MgCdSe2 (P-4m2), interstitial Se by hybrid DFT (HSE06) -> (+/2+) thermodynamic transition level above the valence band edge 0.02 eV, (+/2+) thermodynamic transition level below the conduction band edge 2.47 eV, (0/+) thermodynamic transition level above the valence band edge 0.38 eV, (0/+) thermodynamic transition level below the conduction band edge 2.12 eV
Ge$_2$TeSe (Pm), vacancy on the germanium sublattice (V$_{\mathrm{Ge}}$), Wyckoff position 1a (0, 0, 0) by r2SCAN+rVV10 with HSE06 band edges (remark: Its formation energy is below zero at every Fermi level, so either the crystal takes up this defect in bulk, or a competing phase that would limit it isn't listed) -> (−/0) thermodynamic transition level above the valence band edge 0.00 eV, (−/0) thermodynamic transition level below the conduction band edge 0.20 eV, (2−/−) thermodynamic transition level above the valence band edge 0.00 eV, (2−/−) thermodynamic transition level below the conduction band edge 0.20 eV
KMgP3O9 (P-6c2), Ba on K's site by r2SCAN with HSE06 band edges -> (−/+) thermodynamic transition level above the valence band edge 5.41 eV, (−/+) thermodynamic transition level below the conduction band edge 1.61 eV
scheelite-type scandium vanadate (I4$_1$/a), native vanadium interstitial by DD-RSH-CAM (remark: further charges may be stable) -> (3+/5+) thermodynamic transition level above the valence band edge 1.58 eV, (3+/5+) thermodynamic transition level below the conduction band edge 3.33 eV
ScF3 (Pm-3m), Ti on Sc's site by hybrid DFT (HSE06) (remark: further charges may be stable) -> (0/+) thermodynamic transition level above the valence band edge 5.20 eV, (0/+) thermodynamic transition level below the conduction band edge 3.60 eV, (−/0) thermodynamic transition level above the valence band edge 8.03 eV, (−/0) thermodynamic transition level below the conduction band edge 0.77 eV
Nb$_6$LiCl$_{19}$ (Pmma), substitutional oxygen impurity at the chlorine site (O$_{\mathrm{Cl}}$), Wyckoff position 4j (0.05, 0.5, 0.34) by hybrid DFT (HSE06) -> (0/+) thermodynamic transition level above the valence band edge 0.06 eV, (0/+) thermodynamic transition level below the conduction band edge 1.62 eV, (−/0) thermodynamic transition level above the valence band edge 1.21 eV, (−/0) thermodynamic transition level below the conduction band edge 0.47 eV
beta-GaS (P63/mmc), interstitial H by hybrid DFT (HSE06) -> (−/+) thermodynamic transition level above the valence band edge 1.29 eV, (−/+) thermodynamic transition level below the conduction band edge 1.11 eV
4H-silicon carbide, tantalum interstitial (Ta$_{\mathrm{i}}$) by hybrid DFT (HSE06) -> (0/+) thermodynamic transition level above the valence band edge 2.38 eV, (0/+) thermodynamic transition level below the conduction band edge 0.76 eV, (−/0) thermodynamic transition level above the valence band edge 2.73 eV, (−/0) thermodynamic transition level below the conduction band edge 0.41 eV
TaInSr$_2$O$_6$ (C2/m), substitutional promethium impurity at the strontium site (Pm$_{\mathrm{Sr}}$) by hybrid DFT (HSE06) (remark: 4f levels left out) -> (−/+) thermodynamic transition level above the valence band edge 5.06 eV, (−/+) thermodynamic transition level below the conduction band edge 0.66 eV
Zn$_4$CdO$_5$ (I$\bar{4}$m2), native zinc interstitial (Zn$_{\mathrm{i}}$) by r2SCAN with HSE06 band edges (remark: further charges may be stable) -> (+/2+) thermodynamic transition level above the valence band edge 1.80 eV, (+/2+) thermodynamic transition level below the conduction band edge 0.08 eV, (0/+) thermodynamic transition level above the valence band edge 1.86 eV, (0/+) thermodynamic transition level below the conduction band edge 0.02 eV
IGZO (P2/m), vacancy-nitrogen pair (V$_{\mathrm{Zn}}$–N$_{\mathrm{O}}$), atomically ordered alloy by DFT (r2SCAN) (remark: the host may rearrange around N_O–v_Zn(+1); N_O–v_Zn can rearrange into a lower defect) -> (2−/+) thermodynamic transition level above the valence band edge 1.23 eV
strontium indium sulfide (Fddd), substitutional nitrogen impurity at the sulfur site (N$_{\mathrm{S}}$), Wyck. 32h, x/a = 0.01, y/b = 0.0, z/c = 0.16 by hybrid DFT (HSE06) -> (0/2+) thermodynamic transition level above the valence band edge 0.55 eV, (0/2+) thermodynamic transition level below the conduction band edge 2.67 eV, (−/0) thermodynamic transition level above the valence band edge 1.22 eV, (−/0) thermodynamic transition level below the conduction band edge 2.00 eV
monoclinic zirconium dioxide (P2$_1$/c), nitrogen-magnesium pair (N$_{\mathrm{O}}$–Mg$_{\mathrm{Zr}}$) by hybrid DFT (HSE06) -> (2+/3+) thermodynamic transition level above the valence band edge 1.41 eV, (2+/3+) thermodynamic transition level below the conduction band edge 3.80 eV, (+/2+) thermodynamic transition level above the valence band edge 2.14 eV, (+/2+) thermodynamic transition level below the conduction band edge 3.07 eV, (0/+) thermodynamic transition level above the valence band edge 2.38 eV, (0/+) thermodynamic transition level below the conduction band edge 2.83 eV
InSbSe (Cm), vacancy on the selenium sublattice (V$_{\mathrm{Se}}$), Wyckoff position 2a (0.89, 0, 0.22) by DD-RSH-CAM (remark: further charges may be stable) -> (0/2+) thermodynamic transition level above the valence band edge 0.07 eV, (0/2+) thermodynamic transition level below the conduction band edge 1.70 eV, (−/0) thermodynamic transition level above the valence band edge 1.70 eV, (−/0) thermodynamic transition level below the conduction band edge 0.07 eV
Te$_2$SeO$_7$ (Pmn2$_1$), copper interstitial (Cu$_{\mathrm{i}}$) by hybrid DFT (HSE06) -> (−/0) thermodynamic transition level above the valence band edge 2.13 eV, (−/0) thermodynamic transition level below the conduction band edge 2.42 eV
zinc-blende InP (F-43m), P on In's site next to Si on In's site by DFT (r2SCAN) -> (2+/3+) thermodynamic transition level above the valence band edge 0.04 eV, (+/2+) thermodynamic transition level above the valence band edge 0.30 eV
Pd$_3$Nb$_2$Se$_8$ (Pbam), substitutional tungsten impurity at the niobium site (W$_{\mathrm{Nb}}$) by r2SCAN with HSE06 band edges (remark: further charges may be stable) -> (0/+) thermodynamic transition level above the valence band edge 0.97 eV, (0/+) thermodynamic transition level below the conduction band edge 0.04 eV
Mg2SeS (P3m1), S vacancy by r2SCAN with HSE06 band edges -> (0/2+) thermodynamic transition level above the valence band edge 2.15 eV, (0/2+) thermodynamic transition level below the conduction band edge 1.71 eV
Ga$_2$BaAs$_2$ (P2$_1$/c), vacancy on the arsenic sublattice (V$_{\mathrm{As}}$), atomic position 4e: 0.29, 0.11, 0.97 by r2SCAN+rVV10 with HSE06 band edges -> (3−/−) thermodynamic transition level above the valence band edge 1.43 eV, (3−/−) thermodynamic transition level below the conduction band edge 0.30 eV
Sr$_3$B$_6$O$_{11}$F$_2$ (P2$_1$), vacancy on the fluorine sublattice (V$_{\mathrm{F}}$), Wyckoff position 2a (0.34, 0.44, 0.9) by hybrid DFT (HSE06) (remark: further charges may be stable) -> (0/+) thermodynamic transition level above the valence band edge 5.16 eV, (0/+) thermodynamic transition level below the conduction band edge 2.09 eV, (−/0) thermodynamic transition level above the valence band edge 6.16 eV, (−/0) thermodynamic transition level below the conduction band edge 1.08 eV
Ag$_3$LaP$_2$S$_8$ (C2/c), substitutional nitrogen impurity at the sulfur site (N$_{\mathrm{S}}$), site (0.14, 0.25, 0.31), multiplicity 8, Wyckoff letter f by hybrid DFT (HSE06) -> (−/0) thermodynamic transition level above the valence band edge 0.47 eV, (−/0) thermodynamic transition level below the conduction band edge 2.57 eV
sphalerite zinc(II) selenide, substitutional aluminum impurity at the zinc site (Al$_{\mathrm{Zn}}$) by r2SCAN with HSE06 band edges -> (0/+) thermodynamic transition level above the valence band edge 2.40 eV, (0/+) thermodynamic transition level below the conduction band edge 0.02 eV [experiment: ZnSe (F-43m): defect level below the conduction band 26.3 meV (for Al, shallow donor)]
K3AlAs2 (P-1), interstitial As by r2SCAN+rVV10 with HSE06 band edges (remark: further charges may be stable) -> (−/0) thermodynamic transition level above the valence band edge 0.62 eV, (−/0) thermodynamic transition level below the conduction band edge 0.54 eV
Cd$_2$HgS$_3$ (Cmc2$_1$), vacancy on the mercury sublattice (V$_{\mathrm{Hg}}$) by hybrid DFT (HSE06) (remark: further charges may be stable) -> (2+/4+) thermodynamic transition level above the valence band edge 0.15 eV, (2+/4+) thermodynamic transition level below the conduction band edge 1.46 eV, (0/2+) thermodynamic transition level above the valence band edge 0.71 eV, (0/2+) thermodynamic transition level below the conduction band edge 0.90 eV, (2−/0) thermodynamic transition level above the valence band edge 0.84 eV, (2−/0) thermodynamic transition level below the conduction band edge 0.78 eV
potassium hexaiodotellurate (P2$_1$/c), vacancy on the iodine sublattice (V$_{\mathrm{I}}$), atomic position 4e: 0.16, 0.0, 0.25 by DD-RSH-CAM -> (0/+) thermodynamic transition level above the valence band edge 1.34 eV, (0/+) thermodynamic transition level below the conduction band edge 1.35 eV, (−/0) thermodynamic transition level above the valence band edge 1.86 eV, (−/0) thermodynamic transition level below the conduction band edge 0.84 eV
Ca$_3$SiO (Imma), substitutional nitrogen impurity at the oxygen site (N$_{\mathrm{O}}$) by r2SCAN with HSE06 band edges (remark: Its formation energy is below zero at every Fermi level, so either the crystal takes up this defect in bulk, or a competing phase that would limit it isn't listed) -> (−/0) thermodynamic transition level above the valence band edge 0.00 eV, (−/0) thermodynamic transition level below the conduction band edge 0.58 eV
scheelite-type lutetium orthovanadate, native vanadium interstitial by r2SCAN with HSE06 band edges -> (4+/5+) thermodynamic transition level above the valence band edge 1.11 eV, (4+/5+) thermodynamic transition level below the conduction band edge 3.07 eV, (3+/4+) thermodynamic transition level above the valence band edge 1.41 eV, (3+/4+) thermodynamic transition level below the conduction band edge 2.76 eV, (2+/3+) thermodynamic transition level above the valence band edge 2.11 eV, (2+/3+) thermodynamic transition level below the conduction band edge 2.06 eV
rutile SnO2 (P42/mnm), Zn on Sn's site by hybrid DFT (HSE06) (remark: the host may rearrange around Zn_Sn(+2)) -> (+/2+) thermodynamic transition level above the valence band edge 0.02 eV, (+/2+) thermodynamic transition level below the conduction band edge 2.83 eV
Mg2VN3 (Cmc21), V on Mg's site by DD-RSH-CAM -> (−/0) thermodynamic transition level above the valence band edge 2.64 eV, (−/0) thermodynamic transition level below the conduction band edge 1.11 eV
TiCa$_4$N$_4$ (P$\bar{1}$), substitutional samarium impurity at the calcium site (Sm$_{\mathrm{Ca}}$), 2i site at (0.27, 0.52, 0.93) by r2SCAN with HSE06 band edges (remark: 4f levels left out) -> (0/+) thermodynamic transition level above the valence band edge 2.33 eV, (0/+) thermodynamic transition level below the conduction band edge 0.15 eV
cubic yttria (Ia$\bar{3}$), oxygen-aluminum pair (O$_{\mathrm{i}}$–Al$_{\mathrm{Y}}$) by DFT (r2SCAN) -> (0/2+) thermodynamic transition level above the valence band edge 0.18 eV, (2−/0) thermodynamic transition level above the valence band edge 1.59 eV
o-hafnia (Pca2$_1$), strontium-silicon pair (Sr$_{\mathrm{Hf}}$–Si$_{\mathrm{Hf}}$) by hybrid DFT (HSE06) (remark: the host may rearrange around Si_Hf–Sr_Hf(0)) -> (2−/0) thermodynamic transition level above the valence band edge 1.63 eV, (2−/0) thermodynamic transition level below the conduction band edge 4.46 eV